Calculated properties

At the r2SCAN+rVV10 level, V2MoS5Te (P3m1) shows a unit cell volume (Z = 1) of 170.1 Å³.
According to GGA-PBE, K2NaCl3 (P-3m1) has a unit cell volume of 173.8 Å³ and a number of formula units Z of 1.
According to MEAM (force field), Co3Cu4 (Imm2) has a unit cell volume of 163.2 Å³ and a number of atoms in the cell of 14.
At the GGA-PBEsol level, MgPb3SnTe5 (R3m) shows a unit cell volume (hexagonal axes) of 943.5 Å³ and a number of formula units Z of 3.
At the r²SCAN level, NiSi3 (P2_1/m) shows a unit cell volume (Z = 2) of 111.8 Å³.
At the r²SCAN level, MgSiAs2 (Pna2_1) shows a unit cell volume (16 atoms) of 376.0 Å³.
According to r²SCAN, Cu11Au7Si2 (Cm) has a unit cell volume of 548.8 Å³, a number of formula units Z of 2 and a volume per atom of 13.72 Å³.
At the r2SCAN+rVV10 level, Al3AsSe2S (Amm2) shows a unit cell volume (Z = 2) of 330.0 Å³.
According to GGA-PBE, TiCoGeSi3 (C2) has a unit cell volume of 163.5 Å³, a number of formula units Z of 2 and a volume per atom of 13.62 Å³.
According to PET-MAD-S 1.6 (machine-learned potential), CaPd2Sn (Pmmn) has a unit cell volume of 171.6 Å³, a number of formula units Z of 2 and a volume per atom of 21.45 Å³.
According to r2SCAN+U, Pb2MnO4 (P-42_1c) has a unit cell volume of 855.1 Å³ and a number of formula units Z of 8.
At the GGA-PBEsol level, In3AlN4 (Pc) shows a unit cell volume (16 atoms) of 224.0 Å³.
At the r²SCAN level, RbAgH2Br4 (I222) shows a unit cell volume (Z = 2) of 448.3 Å³.
At the r2SCANh level, Be15CdSi16As32 (I-4) shows a unit cell volume (Z = 2) of 2447 Å³.
According to r2SCAN+rVV10, SnI (R-3m) has a unit cell volume (hexagonal axes, Z = 12) of 1073 Å³ and a volume per atom of 44.72 Å³.
At the r²SCAN level, Sc2CS (R3m) shows a unit cell volume (hexagonal axes) of 185.6 Å³ and a number of formula units Z of 3.
According to LDA, C18H16O4S2 (P2_1/c) has a unit cell volume (80 atoms) of 731.9 Å³.
According to SevenNet-l3i5 (machine-learned potential), TaW2Mo (C2/m) has a unit cell volume of 131.6 Å³ and a number of atoms in the cell of 8.
According to GGA-PBEsol, ZrMoN2 (P-3m1) has a unit cell volume (4 atoms) of 43.38 Å³.
According to GGA-PBE, KBa2Zn3Si3 (P-62m) has a unit cell volume of 242.9 Å³ and a number of atoms in the cell of 9.
According to LDA, Ca10CuAg (I4/mmm) has a unit cell volume of 799.7 Å³ and a number of atoms in the cell of 24.
At the LAK level, rhombohedral LaAlO3 shows a unit cell volume (hexagonal axes, 30 atoms) of 333.7 Å³ and a volume per atom of 11.12 Å³.
According to PET-OMat-S (machine-learned potential), AuHgPbP2 (Cm) has a unit cell volume (20 atoms) of 474.9 Å³.
At the r²SCAN level, Ni2Zn3Ge (Fd-3m) shows a unit cell volume (Z = 16) of 1244 Å³.
According to vdW-DF2, Mo2RhPt (P4/mmm) has a unit cell volume of 65.04 Å³, a number of atoms in the cell of 4 and a volume per atom of 16.26 Å³.
At the GGA-PBEsol level, Mg4Ga4P3N (I4mm) shows a unit cell volume (24 atoms) of 420.7 Å³ and a volume per atom of 17.53 Å³.
According to r2SCAN+rVV10, InAl3Sb4 (P-43m) has a unit cell volume of 243.5 Å³ and a number of formula units Z of 1.
According to r2SCAN+rVV10, InMo2O4 (P-1) has a unit cell volume (Z = 2) of 195.9 Å³.
According to GGA-PBEsol, LiZnSbO4 (I-4) has a unit cell volume (Z = 2) of 194.2 Å³ and a volume per atom of 13.87 Å³.
At the rVV10 level, LiYF4 (I41/a) shows a unit cell volume (Z = 4) of 291.8 Å³.
At the optB88-vdW level, TaWCN (P-6m2) shows a unit cell volume (Z = 2) of 86.29 Å³ and a volume per atom of 10.79 Å³.
According to GGA-PBEsol, wurtzite ZnS has a unit cell volume of 77.00 Å³ and a number of formula units Z of 2.